With r2SCAN, we obtain for ZnCm6Si2S14 (No. 143) a field gradient Vzz (Zn) of 0.26 ×10²¹ V/m², a field gradient's asymmetry (Zn) of 0.00, a quadrupole coupling size (Zn) of 0.779 MHz and a highest NQR line (Zn) of 0.234 MHz.

Calculations on Fr2LiNbSe4 (No. 70) with r2SCAN+rVV10 yield a field gradient Vzz (Nb) of -1.23 ×10²¹ V/m², a field gradient's asymmetry (Nb) of 0.78, a quadrupole coupling size (Nb) of 9.49 MHz, a highest NQR line (Nb) of 1.50 MHz, a field gradient Vzz (Se) of 1.06 ×10²¹ V/m² and a field gradient's asymmetry (Se) of 0.16.

Calculations on LaAu5Ga2 (No. 71) with r2SCAN yield a field gradient Vzz (La) of 8.32 ×10²¹ V/m², a field gradient's asymmetry (La) of 0.89, a quadrupole coupling size (La) of 41.5 MHz, a highest NQR line (La) of 8.13 MHz, a field gradient Vzz (Ga) of 7.02 ×10²¹ V/m² and a field gradient's asymmetry (Ga) of 0.38.

Calculations on TiIrSi (No. 62) with r2SCAN yield a field gradient Vzz (Ti) of -1.79 ×10²¹ V/m², a field gradient's asymmetry (Ti) of 0.40, a quadrupole coupling size (Ti) of 10.7 MHz, a highest NQR line (Ti) of 2.25 MHz, a field gradient Vzz (Si) of 1.42 ×10²¹ V/m² and a field gradient's asymmetry (Si) of 0.28.

Calculations on Ca6PbO8 (No. 225) with r2SCAN yield a field gradient Vzz (Ca) of 1.63 ×10²¹ V/m², a field gradient's asymmetry (Ca) of 0.59, a quadrupole coupling size (Ca) of 1.60 MHz, a highest NQR line (Ca) of 0.331 MHz and a field gradient Vzz (Pb) of 0.00 ×10²¹ V/m².

With r2SCAN, we obtain for Li14Mn2S9 (No. 147) a field gradient Vzz (Mn) of -0.49 ×10²¹ V/m², a field gradient's asymmetry (Mn) of 0.02, a quadrupole coupling size (Mn) of 3.89 MHz and a highest NQR line (Mn) of 1.17 MHz.

With r2SCAN+U+rVV10, we obtain for Fe(CO3)(O2) (No. 1) a field gradient Vzz (Fe) of -4.86 ×10²¹ V/m², a field gradient's asymmetry (Fe) of 0.56, a field gradient Vzz (C) of 2.74 ×10²¹ V/m² and a field gradient's asymmetry (C) of 0.34.

Calculations on AgGaMo2O8 (No. 164) with r2SCAN yield a field gradient Vzz (Mo) of 1.92 ×10²¹ V/m², a field gradient's asymmetry (Mo) of 0.00, a quadrupole coupling size (Mo) of 1.02 MHz and a highest NQR line (Mo) of 0.306 MHz.

With r2SCAN, we obtain for TaFe2B2 (No. 139) a field gradient Vzz (B) of -0.30 ×10²¹ V/m², a field gradient's asymmetry (B) of 0.00, a quadrupole coupling size (B) of 0.291 MHz and a highest NQR line (B) of 0.145 MHz.

With r2SCAN, we obtain for HfCuIn2 (No. 123) a field gradient Vzz (Hf) of 2.94 ×10²¹ V/m², a field gradient's asymmetry (Hf) of 0.00, a quadrupole coupling size (Hf) of 240 MHz, a highest NQR line (Hf) of 51.4 MHz, a field gradient Vzz (Cu) of 2.20 ×10²¹ V/m² and a field gradient's asymmetry (Cu) of 0.00.

With r2SCAN+U+rVV10, we obtain for CsAg2CrCl8 (No. 2) a field gradient Vzz (Cr) of -1.82 ×10²¹ V/m², a field gradient's asymmetry (Cr) of 0.35, a quadrupole coupling size (Cr) of 6.60 MHz and a highest NQR line (Cr) of 3.37 MHz.

With r2SCAN+rVV10, we obtain for V(SH)S (No. 11) a field gradient Vzz (V) of 3.02 ×10²¹ V/m², a field gradient's asymmetry (V) of 0.25, a quadrupole coupling size (V) of 3.80 MHz, a highest NQR line (V) of 0.808 MHz, a field gradient Vzz (H) of 1.78 ×10²¹ V/m² and a field gradient's asymmetry (H) of 0.01.

Calculations on Co5Zn2SiB2 (No. 127) with r2SCAN yield a field gradient Vzz (Zn) of 2.16 ×10²¹ V/m², a field gradient's asymmetry (Zn) of 0.42, a quadrupole coupling size (Zn) of 6.38 MHz, a highest NQR line (Zn) of 1.85 MHz, a field gradient Vzz (Si) of 2.72 ×10²¹ V/m² and a field gradient's asymmetry (Si) of 0.00.

Calculations on TaFe3B2 (No. 191) with r2SCAN yield a field gradient Vzz (Ta) of -11.9 ×10²¹ V/m², a field gradient's asymmetry (Ta) of 0.00, a quadrupole coupling size (Ta) of 913 MHz, a highest NQR line (Ta) of 196 MHz, a field gradient Vzz (Fe) of -4.47 ×10²¹ V/m² and a field gradient's asymmetry (Fe) of 0.11.

With r2SCAN+rVV10, we obtain for Y2MnCo (R3m) a field gradient Vzz (Mn) of 1.52 ×10²¹ V/m², a field gradient's asymmetry (Mn) of 0.00, a quadrupole coupling size (Mn) of 12.2 MHz, a highest NQR line (Mn) of 3.65 MHz, a field gradient Vzz (Co) of -2.38 ×10²¹ V/m² and a field gradient's asymmetry (Co) of 0.00.

Calculations on MoP2O7 (No. 4) with r2SCAN+U yield a field gradient Vzz (Mo) of -12.6 ×10²¹ V/m², a field gradient's asymmetry (Mo) of 0.08, a quadrupole coupling size (Mo) of 6.72 MHz and a highest NQR line (Mo) of 2.01 MHz.